ScCuSrBaO3Te [P4/nmm, no. 129]
functional: HSE06+D3
total magnetic moment: 0.00 μB per formula unit

Ga3Ni3RuFe2Mn3 [Imm2, no. 44]
functional: r2SCAN
remark: another spin order may be lower
net moment per formula unit: 12.40 μB

Ta4Cu2O11 [C2/c, no. 15]
functional: r2SCAN
total magnetic moment: 0.00 μB per formula unit

MnO5S [C2/c, no. 15]
functional: r2SCAN+U
total magnetic moment: 0.00 μB per formula unit

Zr3ThSb [Cmcm, no. 63]
functional: r2SCAN+rVV10
total spin moment: 0.00 μB/formula unit

KReCl6 [R-3]
functional: r2SCAN+SOC
remark: another spin order may be lower
net magnetic moment: 1.92 μB per formula unit

spinel CdCr2Se4 [Fd-3m]
functional: PBEsol
magnetic moment per formula unit: 6.00 μB

NaCsS [P4/nmm, no. 129]
functional: HSEsol
total magnetic moment per formula unit: 0.00 μB

ThPbF6 [Pmma, no. 51]
functional: r2SCAN+rVV10
total magnetic moment: 0.00 μB per formula unit

Os2Er [Fd-3m, no. 227]
functional: r2SCAN
remark: 4f moments left out
magnetic moment: 0.00 μB per formula unit

ilmenite nickel(II) titanate
functional: r2SCAN+U
total magnetization per formula unit: 0.00 μ_B

NiAs-type palladium monotelluride
functional: r2SCAN
magnetic moment: 0.00 μB/formula unit

Ga4Ge3 [I4/mmm, no. 139]
functional: r2SCAN
total spin moment per formula unit: 0.00 μB

TaI2Br3 [Pmmn]
functional: rev-vdW-DF2
magnetic moment: 0.00 μB/formula unit

K3VO5 [Cm, no. 8]
functional: r2SCAN
total magnetic moment: 0.00 μB/formula unit

c-indium(III) oxide
functional: r2SCAN+rVV10
net magnetic moment: 0.00 μB/formula unit

ScF3 [P-3m1]
functional: r2SCAN
magnetic moment per formula unit: 0.00 μB

In3Cu2BiTe4 [I-4m2, no. 119]
functional: HSE06
magnetic moment: 0.00 μB/formula unit

Co5Zr [F-43m, no. 216]
functional: WC
net moment per formula unit: 6.51 μB

MnNi2SeS2 [P63/mmc, no. 194]
functional: r2SCAN
magnetic moment: 0.00 μB per formula unit

silver chromium disulfide [R3m, no. 160]
functional: r2SCAN
total spin moment: 0.00 μB per formula unit

Al5Sb4P [R3m, no. 160]
functional: r2SCAN+rVV10
total magnetic moment per formula unit: 0.00 μB

Al2Si2O7 [C2/m, no. 12]
functional: r2SCAN
total spin moment: 0.00 μB per formula unit

GaScSr2O5 [Ima2, no. 46]
functional: r2SCAN
magnetic moment: 0.00 μB/formula unit

Cr3Mg2LuS8 [R-3m, no. 166]
functional: r2SCAN
magnetic moment per formula unit: 0.00 μB

ZrUS2Se2 [Pmn21]
functional: mBEEF
remark: another spin order may be lower
net magnetic moment: 2.00 μB/formula unit

Al5IrCo4 [P4/mmm, no. 123]
functional: PBEsol
remark: doubtful
magnetic moment: 0.09 μB/formula unit

Pb2Y2Cs [I4/mmm, no. 139]
functional: PBE
magnetic moment per formula unit: 0.00 μB

YNaBr4 [I41/a, no. 88]
functional: optB86b-vdW
net moment per formula unit: 0.00 μB

OsTeBr [P-3m1, no. 164]
functional: r2SCAN
net moment: 0.00 μB/formula unit

La2Al3I12Cl3 [P21]
functional: r2SCAN
net magnetic moment: 0.00 μB/formula unit

Al4Cu7Zr4 [Pm, no. 6]
functional: r2SCAN
magnetic moment: 0.00 μB/formula unit